Computed values

crystal & space group & system & functional & result & observed \\
\hline
InAl$_3$Sb$_4$ & #160 & - & GGA-PBEsol & density 4.632 g/cm3; mean nearest-neighbour distance 2.684 Å; unit-cell parameter a 4.423 Å; c-axis length 43.34 Å; mean bond length between the Sb site and its 4 nearest neighbours 2.710 Å & - \\
Ir$_2$AlGe$_2$ & #164 & - & r²SCAN & density 11.67 g/cm3; formation energy ΔE$_{cp}$ relative to the most competing phases 173 meV per atom; energy of cohesion 5.51 eV atom⁻¹; electronic DOS g(E$_F$) 0.20 per eV per atom & - \\
SrFe$_2$O$_4$ & #14 & - & r2SCAN+U & largest site-resolved magnetic moment 3.69 μ_B; magnetisation μ$_{0M}$ 0.00 T; energy change from FM to the most stable non-FM ordering -272 meV per magnetic atom & - \\
h-BN-type magnesia & - & pressurized to 4 GPa & GGA-PBEsol & unit-cell parameter a 3.459 Å; c-axis length 4.158 Å; density 3.107 g/cm3; mean nearest-neighbour distance 1.997 Å; shortest center-to-vertex distance in the O coordination polyhedron 1.997 Å; longest O–neighbour distance in the first coordination sphere 2.079 Å & MgO (Fm-3m) at ambient pressure: density 3.581 g/cm³ \\